DFT-PBEsol predicts that Ca1 Sn3 Te4 in #221 has a linear CTE α_avg (300 K) of 21.26 ppm/°C, a Grüneisen γ(300 K) of 2.346, a molar heat capacity at constant pressure and 300 K of 204.80 J/(mol K) and an entropy (298.15 K) of 387.92 J/(mol K).
PET-OMAD-S (machine-learned potential) gives CsCl-type LuPd a linear CTE α_avg (300 K) of 15.68 ppm/°C, a Grüneisen γ(300 K) of 2.283, a molar heat capacity at constant pressure and 300 K of 50.74 J/(mol K) and an entropy (298.15 K) of 98.18 J/(mol K).
PET-OMAD-S (machine-learned potential) predicts that Ir1 Nb6 Ru1 in #200 has a linear CTE α_avg (300 K) of 6.329 ppm/°C, a Grüneisen γ(300 K) of 1.589, a molar heat capacity at constant pressure and 300 K of 192.72 J/(mol K) and an entropy (298.15 K) of 279.84 J/(mol K).
DFT-PBEsol gives Cd3 Mg1 Se4 in #215 a linear CTE α_avg (300 K) of 3.751 ppm/°C, a Grüneisen γ(300 K) of 0.404, a molar heat capacity at constant pressure and 300 K of 190.64 J/(mol K) and an entropy (298.15 K) of 324.72 J/(mol K).